DFT results

When YPd3S4 [Pm-3n] (spin-orbit: if heavy) is calculated with r2SCAN with the coupling to phonons, the r2SCAN electronic specific heat coefficient γ, including any spin-orbit correction is 17.41 mJ/(mol K²).
When Sc4GeS3 [I4/mmm] is calculated with r2SCAN with the coupling to phonons, the r2SCAN electronic specific heat coefficient γ, including any spin-orbit correction is 9.08 mJ/(mol K²).
When moncheite (PtTe2) is calculated with Eliashberg theory (on r2SCAN's linear response, with PBEsol's spin-orbit correction), the r2SCAN electronic specific heat coefficient γ, including any spin-orbit correction is 3.67 mJ/(mol K²), the anisotropic Eliashberg Tc (r2SCAN, with any spin-orbit correction) is 0.0 K, the electron-phonon coupling strength from r²SCAN with any correction for spin-orbit interaction is 0.35, the r2SCAN superconducting transition temperature from isotropic Eliashberg theory including any spin-orbit correction is 0.0 K, the λ⟨ω²⟩ is 65.2 meV² and the r2SCAN logarithmically averaged phonon energy ħω_log, with the spin-orbit coupling correction if any is 11.0 meV.